DFT results

When MgZn2 in C2/c is calculated with r²SCAN, the unit cell volume (Z = 4) is 195.0 Å³ and the volume per atom is 16.25 Å³.
When monoclinic In$_{3}$Ga$_{3}$PSb$_{5}$ in Pm is calculated with GGA-PBEsol, the unit cell volume (Z = 1) is 359.5 Å³.
When monoclinic C$_{6}$H$_{2}$O$_{2}$NBr$_{3}$ in C2/c is calculated with r²SCAN+D4, the unit cell volume is 883.7 Å³ and the number of atoms in the cell is 56.
We ran HSE on tetragonal PbHg$_{2}$ZnTe$_{4}$ in P$\bar{4}$m2 and found that its unit cell volume is 291.7 Å³ and its number of formula units Z is 1.
When tetragonal Rb$_{3}$Cd$_{4}$P$_{2}$F$_{5}$ in I4/mmm is calculated with r²SCAN, the unit cell volume (28 atoms) is 537.9 Å³.
We ran r²SCAN on tetragonal SrNiN in P4$_{2}$/mmc and found that its unit cell volume is 99.24 Å³ and its number of atoms in the cell is 6.
When orthorhombic Nb$_{4}$Co$_{5}$NiAl$_{2}$ in Amm2 is calculated with GGA-PBEsol, the unit cell volume (24 atoms) is 309.2 Å³ and the volume per atom is 12.88 Å³.
We ran r²SCAN+U on monoclinic LiMoF$_{6}$ in C2/m and found that its unit cell volume (16 atoms) is 216.6 Å³.
When cubic ScIrFeGa in F$\bar{4}$3m is calculated with BEEF-vdW, the unit cell volume (16 atoms) is 235.2 Å³.
We ran r²SCAN on tetragonal BaAuGaSe$_{3}$ in P4cc and found that its unit cell volume (48 atoms) is 1315 Å³.
When GePbCSn in P3m1 is calculated with GGA-PBEsol, the unit cell volume (Z = 1) is 87.91 Å³ and the volume per atom is 21.98 Å³.
We ran LDA on thortveitite-type In$_{2}$Si$_{2}$O$_{7}$ and found that its unit cell volume is 258.8 Å³, its number of formula units Z is 2 and its volume per atom is 11.76 Å³.
When monoclinic Ti$_{2}$NbTaAl$_{8}$ in Cm is calculated with GGA-PBEsol, the unit cell volume is 376.9 Å³, the number of atoms in the cell is 24 and the volume per atom is 15.71 Å³.
When orthorhombic Sn$_{5}$GePb$_{4}$ in Imm2 is calculated with LDA, the unit cell volume (20 atoms) is 691.0 Å³.
We ran PET-OMat-S (machine-learned potential) on Ta in Pm-3n and found that its unit cell volume (8 atoms) is 148.8 Å³.
When trigonal Cs$_{3}$As$_{2}$Br$_{9}$ in P$\bar{3}$m1 is calculated with r²SCAN+rVV10, the unit cell volume (14 atoms) is 472.4 Å³.
We ran PET-OMat-S+D3(BJ) (machine-learned potential) on orthorhombic MgCdB$_{4}$H$_{16}$ in Cmm2 and found that its unit cell volume is 386.1 Å³ and its number of atoms in the cell is 44.
When orthorhombic TaNbN$_{2}$ in Imm2 is calculated with GGA-PBEsol, the unit cell volume is 85.34 Å³ and the number of atoms in the cell is 8.
When monoclinic Sr$_{2}$Ti$_{6}$O$_{13}$ in C2/m is calculated with r²SCAN+U, the unit cell volume is 520.4 Å³ and the number of atoms in the cell is 42.
We ran r²SCAN+rVV10 on cubic HgZn$_{3}$Se$_{4}$ in P$\bar{4}$3m and found that its unit cell volume is 191.6 Å³, its number of formula units Z is 1 and its volume per atom is 23.95 Å³.
We ran PET-OMat-S (machine-learned potential) on hexagonal Sc$_{2}$AlAs$_{3}$ in P$\bar{6}$m2 and found that its unit cell volume (Z = 1) is 122.6 Å³.
When cubic MgMnSc$_{4}$Se$_{8}$ in F$\bar{4}$3m is calculated with PET-OMat-S (machine-learned potential), the unit cell volume is 1403 Å³ and the number of formula units Z is 4.
When monoclinic LaNbO$_{4}$ is calculated with GGA-PBEsol, the unit cell volume (Z = 4) is 325.8 Å³.
When monoclinic NbPt in P2/m is calculated with r²SCAN, the unit cell volume (Z = 3) is 97.14 Å³.